Computed values

Crystal, Space group, Theory, Result
Bi4O4Se3, "Amm2, orthorhombic", rev-vdW-DF2, conventional cell volume (22 atoms) 438.0 Å³
Ti5Si3B, "P6_3/mcm, hexagonal", r²SCAN, unit cell volume (Z = 2) 250.9 Å³